Y3GaN [Cmcm]; r2SCAN; nitrogen 2p occupation number per atom: 4.1; EF-referenced center of mass of the occupied N 2p partial DOS: -3.61 eV
SrHf2F11 [Ibam]; r2SCAN; hafnium 5d occupation number per atom: 1.4; EF-referenced center of mass of the occupied Hf 5d partial DOS: -2.72 eV; fluorine 2p occupation number per atom: 5.5; EF-referenced center of mass of the occupied F 2p partial DOS: -1.47 eV
C6H5FeO5S [C2/c]; r2SCAN+rVV10; iron 3d occupation number per atom: 6.9; band center ε_3d − E_VBM of occupied Fe states: -2.11 eV; hydrogen 1s occupation number per atom: 0.6; band center ε_1s − E_VBM of occupied H states: -5.68 eV; carbon 2p occupation number per atom: 2.4; band center ε_2p − E_VBM of occupied C states: -6.02 eV
lanthanum chromium boride La₂CrB₁₀ [Pbam, no. 55]; r2SCAN; lanthanum 5d occupation number per atom: 1.7; EF-referenced center of mass of the occupied La 5d partial DOS: -4.19 eV; lanthanum 4f occupation number per atom: 0.2; EF-referenced center of mass of the occupied La 4f partial DOS: -2.48 eV; chromium 3d occupation number per atom: 4.8; EF-referenced center of mass of the occupied Cr 3d partial DOS: -2.51 eV